Ta3Co5 in Cmcm, orthorhombic / r²SCAN / density of electronic states at εF: 0.52 per eV per atom
MnCo in Pm-3m, cubic / r²SCAN / density of electronic states at εF: 0.74 per eV per atom